orthorhombic AgSbSe (Pnma, No. 62) by r²SCAN+rVV10 -> E_hull 70 meV atom⁻¹, atomization energy per atom 2.98 eV atom⁻¹, density 5.91 g/cc, formation enthalpy with spin-orbit coupling -0.088 eV atom⁻¹
monoclinic Ce(TeO3)2 (P2_1/c, No. 14) by r2SCAN -> E_hull 0.0 meV atom⁻¹, atomization energy per atom 4.79 eV atom⁻¹, density 5.86 g/cc, formation enthalpy with spin-orbit coupling -1.936 eV atom⁻¹
monoclinic LiBaAlP2 (C2/m, No. 12) by r2SCAN -> E_hull 0.0 meV atom⁻¹, atomization energy per atom 3.86 eV atom⁻¹, density 3.48 g/cc
monoclinic C12H8N2O4Se (C2/c, No. 15) by r²SCAN+rVV10 -> E_hull 483 meV atom⁻¹, atomization energy per atom 5.02 eV atom⁻¹, density 1.93 g/cc
Tl4HgPu3O12 (C2/m) by r²SCAN+U -> E_hull 199 meV atom⁻¹, density 9.81 g/cc
rhombohedral CdRhF6 (R-3, No. 148) by r2SCAN -> E_hull 0.0 meV atom⁻¹, atomization energy per atom 3.48 eV atom⁻¹, density 4.99 g/cc
monoclinic C14H10Br2CoN2S2 (P2/c, No. 13) by r²SCAN+rVV10 -> E_hull 250 meV atom⁻¹, atomization energy per atom 5.05 eV atom⁻¹, density 2.16 g/cc
monoclinic CaGa2VO6 (C2/c, No. 15) by r²SCAN+U -> E_hull 89 meV atom⁻¹, density 4.16 g/cc
monoclinic TlPuCl4 (C2/c, No. 15) by r²SCAN+rVV10 -> E_hull 76 meV atom⁻¹, atomization energy per atom 3.92 eV atom⁻¹, density 5.39 g/cc, formation enthalpy with spin-orbit coupling -1.982 eV atom⁻¹
monoclinic CsAgTe3 (C2/c, No. 15) by r²SCAN+rVV10 -> E_hull 40 meV atom⁻¹, atomization energy per atom 2.76 eV atom⁻¹, density 5.53 g/cc, formation enthalpy with spin-orbit coupling -0.469 eV atom⁻¹
monoclinic Ag3InCl6 (P2_1/c, No. 14) by r2SCAN -> E_hull 12 meV atom⁻¹, atomization energy per atom 2.81 eV atom⁻¹, density 4.68 g/cc
orthorhombic Rb2FeTe2 (Ibam, No. 72) by r²SCAN+rVV10 -> E_hull 16 meV atom⁻¹, atomization energy per atom 3.15 eV atom⁻¹, density 4.28 g/cc, formation enthalpy with spin-orbit coupling -0.823 eV atom⁻¹
Cs2HoYSe4 (P2/m) by r²SCAN+rVV10 (remark: 4f levels left out) -> E_hull 1 meV atom⁻¹, density 5.47 g/cc
Cs2TeSe4 (C2/m) by r²SCAN+rVV10 -> E_hull 0.0 meV atom⁻¹, atomization energy per atom 2.90 eV atom⁻¹, density 4.79 g/cc, formation enthalpy with spin-orbit coupling -0.779 eV atom⁻¹
hexagonal AlTe (P6_3/mmc, No. 194) by r²SCAN+rVV10 -> E_hull 2 meV atom⁻¹, atomization energy per atom 3.56 eV atom⁻¹, density 4.09 g/cc, formation enthalpy with spin-orbit coupling -0.431 eV atom⁻¹
monoclinic GaVSe3 (P2_1/m, No. 11) by r²SCAN+rVV10 -> E_hull 74 meV atom⁻¹, atomization energy per atom 3.99 eV atom⁻¹, density 5.15 g/cc
monoclinic ZrTeSe4 (C2/m, No. 12) by r²SCAN+rVV10 -> E_hull 65 meV atom⁻¹, atomization energy per atom 3.98 eV atom⁻¹, density 5.51 g/cc, formation enthalpy with spin-orbit coupling -0.763 eV atom⁻¹
PbFe2(P2O7)2 (P-1) by r²SCAN+U -> E_hull 0.0 meV atom⁻¹, density 4.26 g/cc, formation enthalpy with spin-orbit coupling -2.245 eV atom⁻¹
monoclinic Li2BaP2O7 (C2/c, No. 15) by r2SCAN -> E_hull 0.0 meV atom⁻¹, atomization energy per atom 5.42 eV atom⁻¹, density 3.62 g/cc
monoclinic CrTa2S6 (C2/m, No. 12) by r²SCAN+rVV10 -> E_hull 95 meV atom⁻¹, atomization energy per atom 5.35 eV atom⁻¹, density 5.69 g/cc, formation enthalpy with spin-orbit coupling -1.027 eV atom⁻¹
Fe(NH3)2PO4 (Pnma) by r²SCAN+U -> E_hull 0.0 meV atom⁻¹, density 2.49 g/cc
triclinic Rb4PoO5 (P-1, No. 2) by r2SCAN -> E_hull 0.0 meV atom⁻¹, atomization energy per atom 3.28 eV atom⁻¹, density 5.25 g/cc, formation enthalpy with spin-orbit coupling -1.276 eV atom⁻¹
monoclinic Ba2Mn2As2O (C2/m, No. 12) by r2SCAN -> E_hull 0.0 meV atom⁻¹, atomization energy per atom 4.25 eV atom⁻¹, density 5.65 g/cc
cubic Ra2ZnTeO6 (Fm-3m, No. 225) by r2SCAN -> E_hull 0.0 meV atom⁻¹, atomization energy per atom 4.47 eV atom⁻¹, density 8.67 g/cc, formation enthalpy with spin-orbit coupling -2.092 eV atom⁻¹
triclinic C32H40Cl4N2Pd (P-1, No. 2) by r²SCAN+rVV10 -> E_hull 140 meV atom⁻¹, atomization energy per atom 4.68 eV atom⁻¹, density 1.55 g/cc
cubic Rb2AgLuF6 (Fm-3m, No. 225) by r2SCAN -> E_hull 33 meV atom⁻¹, atomization energy per atom 4.57 eV atom⁻¹, density 5.12 g/cc
monoclinic Li3CuZr2S6 (C2/m, No. 12) by r2SCAN -> E_hull 59 meV atom⁻¹, atomization energy per atom 4.65 eV atom⁻¹, density 3.59 g/cc
C15H20O2 (Cc) by r²SCAN+rVV10 -> E_hull 126 meV atom⁻¹, atomization energy per atom 4.73 eV atom⁻¹, density 1.19 g/cc
trigonal KSnVCl6 (P312, No. 149) by r²SCAN+U+rVV10 -> E_hull 69 meV atom⁻¹, density 2.70 g/cc, formation enthalpy with spin-orbit coupling -1.519 eV atom⁻¹
Ba2NdCu2NbO8 (P4/mmm) by r²SCAN+U (remark: 4f levels left out) -> E_hull 0.0 meV atom⁻¹, density 6.76 g/cc, net magnetisation without the 4f contribution 0.00 μB per formula unit
triclinic FeB2O4 (P-1, No. 2) by r²SCAN+U -> E_hull 17 meV atom⁻¹, density 4.14 g/cc
tetragonal NaCu2TaSe4 (P-42m, No. 111) by r²SCAN+rVV10 -> E_hull 42 meV atom⁻¹, atomization energy per atom 4.29 eV atom⁻¹, density 4.84 g/cc, formation enthalpy with spin-orbit coupling -0.723 eV atom⁻¹